DFT results

Calculations on K₂LiGaF₆ (space group Fm-3m, cubic) with optPBE-vdW yield a conventional cell volume (40 atoms) of 522.1 Å³.

Calculations on chalcopyrite silver gallium ditelluride with revPBE+D3 yield a volume of the conventional unit cell of 475.7 Å³ and a number of formula units Z of 4.

With r2SCAN+U, we obtain for Li₂Al₂VO₅ (space group C2/m, monoclinic) a volume of the unit cell of 339.2 Å³ and a number of formula units Z of 4.

With r²SCAN, we obtain for CrVS₃ (space group P2₁/m, monoclinic) a unit cell volume (10 atoms) of 174.3 Å³.